* pyrite-type GeN2 (Pa-3): r2SCAN highest infrared-active longitudinal optical mode frequency 680 1/cm
* amorphous Ti56Zr35Al9 oxide: r²SCAN+rVV10 (remark: a learned potential made the glass) specific heat capacity in the harmonic approximation at 100 K 0.207 J g⁻¹ K⁻¹, specific heat capacity in the harmonic approximation at 150 K 0.337 J g⁻¹ K⁻¹, specific heat capacity in the harmonic approximation at 200 K 0.442 J g⁻¹ K⁻¹, specific heat capacity in the harmonic approximation at 250 K 0.522 J g⁻¹ K⁻¹, specific heat capacity in the harmonic approximation at room temperature 0.581 J g⁻¹ K⁻¹, specific heat capacity in the harmonic approximation at 400 K 0.657 J g⁻¹ K⁻¹
* Au1 Ge4 Rh3 Y2 (P-4m2): r2SCAN number of electrons in occupied 4d states per Y atom 2.0, yttrium 4d band centre (filled states only, Fermi level at zero) -2.54 eV, number of electrons in occupied 4d states per Rh atom 8.4, rhodium 4d band centre (filled states only, Fermi level at zero) -2.83 eV, number of electrons in occupied 5d states per Au atom 9.5, gold 5d band centre (filled states only, Fermi level at zero) -5.59 eV
* CoSeO3·2H2O (P21/c): r²SCAN+U and HSE06 static dielectric constant 6
* La2Zn2InGa (P3m1): r2SCAN zz component of the In electric-field-gradient tensor in its principal axis system 7.79 ×10²¹ V/m², EFG asymmetry parameter η at the In site 0.00, magnitude of e²qQ/h at the In site 145 MHz, highest-frequency In NQR line 24.2 MHz, zz component of the Ga electric-field-gradient tensor in its principal axis system 3.43 ×10²¹ V/m², EFG asymmetry parameter η at the Ga site 0.00
* Mg1 Pb2 Se4 Sn1 (C2/m), at 3 GPa: HSE06 (remark: without LO-TO splitting) highest Γ-point phonon frequency 213 1/cm
* HfNbSn (P4/nmm): r2SCAN Hf 5d contribution to N(E_F) in states per eV per Hf atom 0.54, Nb 4d contribution to N(E_F) in states per eV per Nb atom 0.61, Sn 5s contribution to N(E_F) in states per eV per Sn atom 0.005, Sn 5p contribution to N(E_F) in states per eV per Sn atom 0.083
* Ba3CoO5 (P4/ncc): HSE06 theoretical minimum direct energy gap 2.17 eV
* Pd3 Se2 Sn2 (R-3m): r2SCAN average Bader volume of Pd 17.9 Å³, average Bader volume of Sn 21.4 Å³, average Bader volume of Se 23.1 Å³
* La2Al2GeS8 (Cmc21): r2SCAN stiffness matrix element C11 115 GPa, stiffness matrix element C12 48.4 GPa, stiffness matrix element C13 32.3 GPa, stiffness matrix element C22 105 GPa, stiffness matrix element C23 28.8 GPa, stiffness matrix element C33 64.8 GPa
* Cl7 Se1 Zr3 (P3m1): r²SCAN+rVV10 shifted to the HSE06 gap index of refraction at 589 nm for light polarized perpendicular to the c-axis 2.40, c-axis refractive index at 589 nm 2.19
* monoclinic ZrO2 (P2_1/c), O_i: PBE0 trap level E_t − E_v (0/2+) 1.35 eV, trap level E_t − E_v (2-/0) 2.86 eV
* As4 Au1 Ca2 Cu3 (P-4m2): r2SCAN resistivity–mean free path product along the worst axis 53.6 ×10⁻¹⁶ Ω m²
* Cu2HgSnS4 (I-42m), +1.5% biaxial strain in the (001) plane, other dimensions held: r2SCAN min. optical phonon freq. at Γ (imag. as negative) 45.87 1/cm
* Cr5 Mn1 (C2/m): r2SCAN zz component of the Mn electric-field-gradient tensor in its principal axis system 0.56 ×10²¹ V/m², EFG asymmetry parameter η at the Mn site 0.40, magnitude of e²qQ/h at the Mn site 4.45 MHz, highest-frequency Mn NQR line 1.30 MHz
* Co4 Ni1 Si5 (P4/m): SevenNet-l3i5 (machine-learned potential) ΔE_f -0.4 eV atom⁻¹
* Ga1 O1 P1 Zn1 (Pca2_1): r2SCAN average volume per atom 16 Å^3/atom
* B2SeS2 (I41md), (100) surface, ending in B (out of BS) over S (out of BS) and B2Se2S2: r2SCAN surface energy γ 0.8 J m-2
* Ag5 Mg1 Pd6 (Cmmm): r2SCAN abs. cross section per particle volume (small sphere in water, 400–700 nm) 22 μm²/μm³, abs. cross section per particle volume (small sphere in water, 700–1350 nm) 6.7 μm²/μm³
* Co5RhO8 (R-3m), at 300 K: r²SCAN+U grain-interior phonon thermal conductivity parallel to a at 100 nm grain size 21 W/m-K, phonon thermal conductivity in the b direction inside one 100 nm grain 21 W/m-K, c-axis κ_ph within one 100 nm crystallite 25 W/m-K
* Li1 Na2 O4 V1 (Pmn2_1): r2SCAN mean net atomic charge of Na from Bader analysis 0.88 e, mean net atomic charge of Li from Bader analysis 0.90 e, mean net atomic charge of V from Bader analysis 2.24 e, mean net atomic charge of O from Bader analysis -1.22 e
* C1 Cd1 Cr2 (Cm), spins 120° spiral: PBEsol a 4.966 Å, unit-cell parameter b 2.868 Å, unit-cell parameter c 6.914 Å, density 7.935 g cm⁻³, mean NN distance 2.171 Å
* Fe2 Mn1 Pt3 (P2/m), on the lattice of MnFe2Ni3: PBEsol (remark: doubtful) density of electronic states g(E) within roughly 0.2 eV on either side of the Fermi level 1.178 states/eV per atom, spin polarization near the Fermi level 2.11 %, maximum site-projected spin moment 1.538 μ_B
* B1 P1 (R-3m): r²SCAN shifted to the HSE06 gap n(0) 2.95, high-frequency dielectric constant ε_∞ 8.68, refractive index n (λ = 589 nm) 3.10, birefringence in the long-wavelength limit 0.104, Δn(589 nm) 0.128, lowest photon energy with direct absorption coefficient α_dir ≥ 1 μm⁻¹ 3.50 eV; vs measured: B1 P1 (F-43m): refractive index = 3.34 (at 458 nm, 298 K, Brewster angle), electronic permittivity = 7.8 (300 K)